## cubic barium silver fluoride BaAg4F12 (Im-3m)
r²SCAN results
11 component of the elastic stiffness tensor in Voigt notation: 146 GPa
12 component of the elastic stiffness tensor in Voigt notation: 45.9 GPa
44 component of the elastic stiffness tensor in Voigt notation: 17.6 GPa

## Ca2LaNi2Pt7 (R-3m)
r²SCAN results
11 component of the elastic stiffness tensor in Voigt notation: 265 GPa
12 component of the elastic stiffness tensor in Voigt notation: 122 GPa
13 component of the elastic stiffness tensor in Voigt notation: 95.9 GPa
33 component of the elastic stiffness tensor in Voigt notation: 270 GPa
44 component of the elastic stiffness tensor in Voigt notation: 53.1 GPa
14 component of the elastic stiffness tensor in Voigt notation: 11.4 GPa

## tetragonal lanthanum niobium nitride La4NbN5 (I4)
r²SCAN results
16 component of the elastic stiffness tensor in Voigt notation: 1.6 GPa

## triclinic B2Mg3Mn3O10 (P1)
r2SCAN+U results
24 component of the elastic stiffness tensor in Voigt notation: 3.8 GPa
25 component of the elastic stiffness tensor in Voigt notation: -5.0 GPa
26 component of the elastic stiffness tensor in Voigt notation: 2.6 GPa
34 component of the elastic stiffness tensor in Voigt notation: -1.9 GPa
35 component of the elastic stiffness tensor in Voigt notation: 16.5 GPa
36 component of the elastic stiffness tensor in Voigt notation: -11.1 GPa

## tetragonal zirconium palladium aluminum antimonide Zr2Pd2AlSb (I-42d)
r²SCAN results
11 component of the elastic stiffness tensor in Voigt notation: 196 GPa
12 component of the elastic stiffness tensor in Voigt notation: 96.4 GPa
13 component of the elastic stiffness tensor in Voigt notation: 94.7 GPa
33 component of the elastic stiffness tensor in Voigt notation: 192 GPa
44 component of the elastic stiffness tensor in Voigt notation: 68.0 GPa
66 component of the elastic stiffness tensor in Voigt notation: 67.4 GPa

## tetragonal As2CuSb (I-42d)
r2SCAN+rVV10 results
11 component of the elastic stiffness tensor in Voigt notation: 96.7 GPa
12 component of the elastic stiffness tensor in Voigt notation: 58.5 GPa
13 component of the elastic stiffness tensor in Voigt notation: 54.7 GPa
33 component of the elastic stiffness tensor in Voigt notation: 99.4 GPa
44 component of the elastic stiffness tensor in Voigt notation: 40.0 GPa
66 component of the elastic stiffness tensor in Voigt notation: 43.9 GPa

## monoclinic ordered Ba3Sb0.5P1.5 (P2_1/m)
r2SCAN+rVV10 results
11 component of the elastic stiffness tensor in Voigt notation: 45.1 GPa
12 component of the elastic stiffness tensor in Voigt notation: 18.2 GPa
13 component of the elastic stiffness tensor in Voigt notation: 21.7 GPa
22 component of the elastic stiffness tensor in Voigt notation: 51.0 GPa
23 component of the elastic stiffness tensor in Voigt notation: 23.1 GPa
33 component of the elastic stiffness tensor in Voigt notation: 50.6 GPa

## monoclinic CaY2Co4Ga2 intermetallic (C2/m)
r²SCAN results
46 component of the elastic stiffness tensor in Voigt notation: 6.3 GPa